Calculated properties

## monoclinic BaMnP2 [P2_1/m]
r2SCAN meta-GGA results
net magnetic moment: 0.00 μB per formula unit

## monoclinic Cu2F6La [C2/m]
r2SCAN meta-GGA results
total spin moment per formula unit: 1.00 μB

## rhombohedral Ge5O14Tl8 [R-3c]
r2SCAN meta-GGA results
magnetic moment per formula unit: 0.00 μB

## tetragonal phosphorus oxynitride (PON) [P4_1]
r2SCAN meta-GGA results
magnetic moment per formula unit: 0.00 μB

## La4Si3 [I-43d]
r2SCAN meta-GGA results
magnetic moment per formula unit: 0.00 μB

## tetragonal manganese(II) oxide (MnO) [I-4m2]
r2SCAN+U results
magnetic moment: 0.00 μB per formula unit

## rhombohedral Cr2NiO6Sn [R3]
r2SCAN meta-GGA results
remark: another spin order may be lower
magnetic moment: 4.0 μB/formula unit

## tetragonal DyOSn [P4/nmm]
GGA-PBEsol results
remark: not the ground state
net moment per formula unit: 4.86 μB